DFT results

Compound, Symmetry, Theory, Result
Ca₃MnCl₈, R3̄m, HSE06, calculated electronic band gap of a single layer 5.63 eV
Mn(H₂PO₄)₂·2H₂O, P2₁/c, HSE06, calculated electronic band gap of a single layer 4.97 eV
InCrF₆, C2/m, HSE06, calculated electronic band gap of a single layer 5.28 eV
ordered Hf₀.₅Ti₀.₅Se₂, P2/m, HSE06, calculated electronic band gap of a single layer 0.60 eV
Te₂O₃F₃, R3̄, r2SCAN+rVV10, calculated electronic band gap of a single layer 3.44 eV; calculated monolayer direct band gap 3.49 eV; calculated energy gap of an isolated layer including spin–orbit effects 3.43 eV
SbI3, R-3, r2SCAN+rVV10, calculated electronic band gap of a single layer 2.44 eV; calculated monolayer direct band gap 2.55 eV; calculated energy gap of an isolated layer including spin–orbit effects 2.06 eV
Bi(NO₃)₃, P2₁/c, HSE06, calculated electronic band gap of a single layer 5.15 eV
TaS₂, R3m, HSE06, calculated electronic band gap of a single layer 0.58 eV
Zn₃In₂F₈, C2/m, r2SCAN+rVV10, calculated electronic band gap of a single layer 3.93 eV; calculated monolayer direct band gap 4.15 eV
MnPt₂Te₆, C2/m, HSE06, calculated electronic band gap of a single layer 0.16 eV
CrSiSe₃, R3̄, HSE06, calculated electronic band gap of a single layer 2.14 eV
C₁₄H₁₂CoF₂O₆, P2₁/c, HSE06, calculated electronic band gap of a single layer 4.25 eV